Computed values

formula, symmetry, method, result
ZrRu₄Al₃, No. 123, r2SCAN, SC transition temperature (mu star = 0.10) 0.30 K; SC transition temperature (mu star = 0.16) 0.00 K
BaBi2US6, R-3, r2SCAN+rVV10, volume per atom 31 A^3/atom